Simulation summary

r²SCAN+rVV10 gives Y<sub>2</sub>AsTe [R-3m] a unit cell volume (hexagonal axes, Z = 3) of 319.8 Å³.